DFT results

rhombohedral Bi(01-12)/rock-salt NaI(110) by r²SCAN+rVV10 with HSE06 band edges (remark: this method failed a lab check: a barrier's change between two metals on one substrate) → φBn 2.21 eV, φBp 2.25 eV
BeCN2 (space group Pnma, No. 62) by r2SCAN → G-modulus 70 GPa, Young's modulus of elasticity 173 GPa
Cs2CoS2 (space group Ibam) by r²SCAN+rVV10 → net spin moment 0.0 μB per atom
largely disordered Zn3Pt on a-Al2O3, with 2 interfacial O atoms per nm² by r²SCAN with HSE06 band edges (remark: a learned potential made the glass; doubtful) → φBp 3.957 eV
baddeleyite-type hafnium oxide, complex of the Hf vacancy and the O vacancy by HSE06 (remark: the host may rearrange around v_Hf–v_O(+1); the host may rearrange around v_Hf(-1)) → pair binding energy ((V(Hf)–V(O))[+] formed from V(Hf)[-] + V(O)[2+], > 0 is attractive) 1.95 eV
bcc Mo(100)/cubic LaSe(100) junction by r²SCAN+rVV10 → separation work 2.32 J m-2, minimum distance across the interface d_min 2.82 Å, contact potential across the interface 1.70 eV
La3Pd4Ag2 (space group C2/m) by r2SCAN → La 5d orbital occupancy per atom 2.1, mean energy of the filled lanthanum 5d states measured from the Fermi level -2.33 eV, La 4f orbital occupancy per atom 0.2, mean energy of the filled lanthanum 4f states measured from the Fermi level -2.40 eV, Pd 4d orbital occupancy per atom 9.3, mean energy of the filled palladium 4d states measured from the Fermi level -3.08 eV
LiCaYBr6 (space group P-31c, No. 163), Na on the Ca site, in the growth that favours it most by r²SCAN+rVV10 with HSE06 band edges (remark: further charges may be stable) → defect formation energy at mid-gap -0.01 eV
La4CuMn3P3O4Te (space group Pmm2) by r2SCAN → K0 76 GPa
ZnNiCr4Te8 (space group F-43m, No. 216), (111)-oriented surface by r2SCAN → γ_surf 0.6 J m-2
TlNp6O18 (space group P1, No. 1) by r²SCAN+U → ΔEf -2.8 eV/atom
SnGeSi2 (space group I-42d) by r²SCAN shifted to the HSE06 gap → calculated absorption threshold measured from the band-gap energy 0.84 eV, energy at which direct absorption first reaches 10 per micrometre 2.35 eV, absorption coefficient at 589 nm from direct transitions 2.5 per μm, ideal solar cell efficiency for a 0.5 μm thick absorber with direct absorption only 11.8 %
TlCrO4F (space group C2/m, No. 12) by r²SCAN shifted to the HSE06 gap → energy at which direct absorption first reaches 1 per micrometre 3.40 eV, calculated absorption threshold measured from the band-gap energy 0.19 eV, energy at which direct absorption first reaches 10 per micrometre 3.57 eV, absorption coefficient at 589 nm from direct transitions 0.00 per μm, ideal solar cell efficiency for a 0.5 μm thick absorber with direct absorption only 1.6 %
Ba2MgGa2P4 (space group C2/m), at 300 K by r2SCAN → heat-carrier mean free path (median) 20 nm, median speed of heat-carrying phonons 2.4 km s⁻¹, median relaxation time τ of the heat carriers 8.2 ps
Hf3S2SeTe3 (space group R3, No. 146) by rev-vdW-DF2 → lowest optical-branch frequency at the BZ center (negative for an imaginary mode) 69.47 cm⁻¹
bismuth telluride (space group C2/m, No. 12), H interstitial, in the growth that favours it most by r²SCAN+rVV10 with HSE06 band edges → ΔEf(q = +1) with the Fermi energy at the VBM 0.84 eV, ΔEf(q = 0) with the Fermi energy at the VBM 1.38 eV, ΔEf(q = -1) with the Fermi energy at the VBM 2.19 eV
Na3(SeO4)F (space group P-43m) by r2SCAN → Se 4p orbital occupancy per atom 1.4, occupied Se 4p band center relative to the valence band maximum -4.75 eV, O 2p orbital occupancy per atom 5.0, occupied O 2p band center relative to the valence band maximum -1.66 eV, F 2p orbital occupancy per atom 5.8, occupied F 2p band center relative to the valence band maximum -0.27 eV
Sc4PdAu3 (space group Pmmm) by r2SCAN → unscreened Drude plasma frequency ħω_p 5.55 eV, minimum Drude plasma frequency over polarization directions 5.41 eV, lowest bulk plasmon energy 11.87 eV, plasmonic FOM (−Re ε/Im ε) at 633 nm 0.75, solar-weighted absorptance of an optically thick sample 39 %, light transmittance τv of a 10 nm layer 63 %
Cs2NaCoO4 (space group P21/m, No. 11) by HSE06 → calculated smallest direct gap 2.92 eV, bandgap calculated with spin–orbit coupling (SOC) 2.92 eV
pyrite-type magnesium ditelluride by r²SCAN+rVV10 → energy above the convex hull 0.0 meV/atom, cohesive energy of the solid 2.99 eV/atom, density ρ 5.31 g/cm3, spin-orbit-corrected formation energy per atom -0.709 eV/atom
Ta6NbRu5 (space group Immm, No. 71) by r2SCAN → ε2^inter(3 eV) 25, ε2^inter(5 eV) 15
Ta4MoRh (space group P4/mmm, No. 123) by r2SCAN → CIELAB lightness L* 82, CIELAB a* 1, CIE 1976 b* coordinate 6, CIELAB chroma 6
TaP (space group I41md) by r2SCAN → atomic volume 16 Å^3/atom
Cs2LiNbS4 (space group P-1) by r²SCAN+rVV10 → elastic tensor component C24 0.8 GPa, elastic tensor component C25 0.5 GPa, elastic tensor component C26 -0.4 GPa, elastic tensor component C34 -1.3 GPa, elastic tensor component C35 4.3 GPa, elastic tensor component C36 0.0 GPa
AlGeS (space group R-3m) by HSE06 with spin–orbit coupling → 600 K intrinsic carrier concentration 4e+16 per cm³, 900 K intrinsic carrier concentration 8.9e+17 per cm³
TiCuAuGa (space group F-43m, No. 216) by r2SCAN → bandgap calculated with spin–orbit coupling (SOC) 0.00 eV
Sr3Pd8Cu (space group R3m) by r2SCAN → spectral width of the hyperbolic regime 0.00 eV, avg. Im ε_inter for λ from 800 to 2500 nm 35
Cd4Cu3 (space group I4/mmm, No. 139) by PET-MAD-S 1.6 (machine-learned potential) → elastic stiffness constant C44 29.81 GPa, νH 0.382, longitudinal sound speed in the polycrystalline material 3.465 km s⁻¹, transverse acoustic velocity vT in polycrystalline form 1.516 km s⁻¹, θD from elastic constants 200.1 K
RbGdS2 (space group R-3m, No. 166), at 600 K by r²SCAN+rVV10 → upper cut-off frequency enclosing 50% of the integrated spectral thermal conductivity κ(ω) 54 cm⁻¹, upper cut-off frequency enclosing 90% of the integrated spectral thermal conductivity κ(ω) 104 cm⁻¹
FeAuF6 (space group R-3, No. 148) by r2SCAN → calculated band gap 1.2 eV
BaCu3Rh4O12 (space group Im-3, No. 204) by r2SCAN → net spin moment 0.1 μB per atom
KAg(NO3)4 (space group P21/c, No. 14) by r2SCAN → mean atoms-in-molecules (AIM) charge on K 0.91 e, mean atoms-in-molecules (AIM) charge on Ag 1.26 e, mean atoms-in-molecules (AIM) charge on N 0.90 e, mean atoms-in-molecules (AIM) charge on O -0.48 e